Simulation summary

We ran r²SCAN on monoclinic Na₂ZnCl₂F₂ in C2/m, no. 12 and found that its mean Na Bader volume is 9.0 Å^3, its mean Zn Bader volume is 9.7 Å^3, its mean Cl Bader volume is 30.6 Å^3 and its mean F Bader volume is 15.3 Å^3.